DFT results

Cu2PdFe (P4mm) by PBEsol (remark: another spin order may be lower) → magnetic moment 2.93 μB/formula unit
InGaB2O6 (R-3) by r2SCAN+rVV10 → magnetic moment 0.00 μB/formula unit
Fe3PtSi4 (R3) by LDA (remark: another spin order may be lower) → magnetic moment 1.95 μB/formula unit
CrZnLa2O6 (R-3) by HLE16 (remark: another spin order may be lower) → magnetic moment 2.0 μB/formula unit
Ni2Fe7 (P-31m) by PBEsol+SOC (remark: another spin order may be lower) → magnetic moment 19.49 μB/formula unit
CsCl-type BiU by WC → magnetic moment 2.89 μB/formula unit
Ga3Co4Mn (R-3m) by HSE06 (remark: other calculations of this phase find no net moment) → magnetic moment 10.65 μB/formula unit
GeSb2S7 (P2_1) by r2SCAN+rVV10 → magnetic moment 0.00 μB/formula unit
Ti2CrNaO6 (C2/m) by r2SCAN → magnetic moment 3.0 μB/formula unit
LaMg3N3 (P-31m) by r2SCAN → magnetic moment 0.00 μB/formula unit
ZnSrSbH (P3m1) by r2SCAN+rVV10 → magnetic moment 0.00 μB/formula unit
Co5ZrP2 (Immm) by r2SCAN → magnetic moment 0.00 μB/formula unit